Computed values

tetragonal LuVNO [P4/mmm] by r2SCAN → net magnetic moment μ 0.0 μ_B/atom
orthorhombic YMnInS3 [Cmcm] by r2SCAN → net magnetic moment μ 0.0 μ_B/atom
monoclinic Li3Bi2PuS6 [C2/m] by r2SCAN → net magnetic moment μ 0.0 μ_B/atom
Mn3Co2RhAs3 [Amm2] by r2SCAN → net magnetic moment μ 1.1 μ_B/atom
Mg4TeO7 [F-43m] by HSE06 → net magnetic moment μ 0.0 μ_B/atom
rhombohedral Bi2CrAlO6 [R3], in the unit cell of Bi2CrGaO6 by B3PW91 → net magnetic moment μ 0.3 μ_B/atom
orthorhombic Pb2USe4 [Pbam] by r2SCAN+rVV10 → net magnetic moment μ 0.3 μ_B/atom
orthorhombic Y4AuC2 [Cmcm] by r2SCAN → net magnetic moment μ 0.0 μ_B/atom
Cs2UI5Br [Cm] by r2SCAN+U → net magnetic moment μ 0.0 μ_B/atom
monoclinic Na3Sr2UO6 [C2/m] by r2SCAN+U → net magnetic moment μ 0.1 μ_B/atom
Cs2CoTiS4 [Fddd] by r2SCAN+rVV10 → net magnetic moment μ 0.0 μ_B/atom
Ca7Ta16PoO48 [Pm] by r2SCANh → net magnetic moment μ 0.0 μ_B/atom
rhombohedral TlBaTiNbO6 [R3m] by HSE06 → net magnetic moment μ 0.0 μ_B/atom
orthorhombic Sr6Zn2Bi [Immm] by r2SCAN → net magnetic moment μ 0.0 μ_B/atom
monoclinic V3W6Cr2 [C2/m] by r2SCAN → net magnetic moment μ 0.0 μ_B/atom
bcc Au by r2SCAN → net magnetic moment μ 0.0 μ_B/atom
monoclinic KEuSiS4 [P21] by r2SCAN → net magnetic moment μ 0.9 μ_B/atom
Zr2AsTe2 [R-3m] by rev-vdW-DF2 → net magnetic moment μ 0.0 μ_B/atom
monoclinic Zn8TiSn15O40 [Cm] by HSEsol → net magnetic moment μ 0.0 μ_B/atom
orthorhombic Ba8PbZn15O24 [Fmm2] by r2SCANh → net magnetic moment μ 0.0 μ_B/atom
NaBa2IO6 [Fm-3m] by r2SCAN → net magnetic moment μ 0.0 μ_B/atom
monoclinic Hf31RuO64 [Cm] by r2SCAN (remark: the magnetic order is undecided) → net magnetic moment μ 0.0 μ_B/atom
ZrVN2 [Pmma], on the lattice of ZrTiN2 by HSE06 → net magnetic moment μ 0.3 μ_B/atom
tetragonal Ba3EuI8 [I4/mmm] by r2SCAN+rVV10 → net magnetic moment μ 0.6 μ_B/atom